Computed values

Compound  Symmetry  System  Method  Result
monoclinic YCrO4F  C2/m  (100)-oriented surface, outermost layer O, subsurface F and Cr  r2SCAN  occupied surface-state energy relative to the VBM 0.31 eV; mean in-plane tensile surface stress 1.0 N/m
tetragonal magnesium orthostannate (Mg2SnO4)  P4_122  (100)-oriented surface, outermost layer Mg (out of Mg2O2), subsurface 2 O  r2SCAN  occupied surface-state energy relative to the VBM 0.56 eV; mean in-plane tensile surface stress -0.5 N/m
hexagonal SrSnSi3O9  P-6c2  (11-20)-oriented surface, outermost layer SiO2, subsurface O  r2SCAN  occupied surface-state energy relative to the VBM 2.04 eV; E_CBM − E_SS (lowest unoccupied surface state) 1.79 eV; mean in-plane tensile surface stress 1.5 N/m
Ba2CaO2F2  I4/mmm  (101) surface, ending in CaO over F and, on the other side, ending in F over Ba  r2SCAN  occupied surface-state energy relative to the VBM 0.19 eV; isotropic part of the mean tensile surface stress 0.3 N/m
LuAsO4  I41/amd  (110) surface, ending in 2 O over LuAs  r2SCAN  occupied surface-state energy relative to the VBM 0.51 eV; mean in-plane tensile surface stress 2.0 N/m
tetragonal SrAgTeF  P4/nmm  (101)-oriented surface, outermost layer Sr, subsurface AgF  r2SCAN  occupied surface-state energy relative to the VBM 0.42 eV; mean in-plane tensile surface stress -0.3 N/m
monoclinic Lu2O2(O2)  C2/m  (010)-oriented surface, outermost layer LuO2, subsurface LuO2  r2SCAN  occupied surface-state energy relative to the VBM 0.42 eV; E_CBM − E_SS (lowest unoccupied surface state) 0.76 eV; mean in-plane tensile surface stress 0.9 N/m
wadeite-type Rb2TiSi3O9  -  (10-12)-oriented surface, outermost layer O (out of SiO), subsurface O (out of RbO), O, Rb (out of RbO), O, Si, Si (out of SiO) and Rb  r2SCAN  occupied surface-state energy relative to the VBM 1.80 eV; E_CBM − E_SS (lowest unoccupied surface state) 0.38 eV; mean in-plane tensile surface stress 0.4 N/m
orthorhombic YMgInTe3  Cmcm  (011)-oriented surface, outermost layer Mg, subsurface Te  r2SCAN+rVV10  occupied surface-state energy relative to the VBM 0.11 eV; mean in-plane tensile surface stress 0.2 N/m
monoclinic Ba3BiRu2O9  C2/c  (130)-oriented surface, outermost layer half a plane of O, subsurface Ba3BiRu2O3  r2SCAN  occupied surface-state energy relative to the VBM 0.51 eV; mean in-plane tensile surface stress -0.1 N/m
rhombohedral lithium antimony hexafluoride (LiSbF6)  R-3  (0001)-oriented surface, outermost layer half a plane of Li, subsurface 3 F  r2SCAN  occupied surface-state energy relative to the VBM 0.48 eV; mean in-plane tensile surface stress -0.2 N/m
monoclinic Sr3CuPtO6  C2/c  (001)-oriented surface, outermost layer half a plane of O, subsurface half a plane of Pt, O, half a plane of O and Sr  r2SCAN  occupied surface-state energy relative to the VBM 0.25 eV; E_CBM − E_SS (lowest unoccupied surface state) 0.72 eV; mean in-plane tensile surface stress -0.4 N/m
orthorhombic Ca2PO3N  Pnma  (100)-oriented surface, outermost layer CaN, subsurface half a plane of O, P and Ca  r2SCAN  occupied surface-state energy relative to the VBM 0.74 eV; E_CBM − E_SS (lowest unoccupied surface state) 1.01 eV; mean in-plane tensile surface stress 1.2 N/m